DFT results

formula  space group  method  remark  result
Nb2Mo3Si10  Fmmm  GGA-PBEsol  -  conventional cell volume (60 atoms) 824.5 Å³
GeSnO3  R3m  GGA-PBEsol  doubtful: two programs disagree under PBEsol  cell volume V (hexagonal axes) 205.4 Å³; number of atoms in the cell 15
Sr5MgNb36O96  C2  r²SCAN  -  unit cell volume (276 atoms) 3558 Å³
Mn2PN3  P1  r2SCAN+rVV10  -  unit cell volume 192.8 Å³; number of formula units Z 3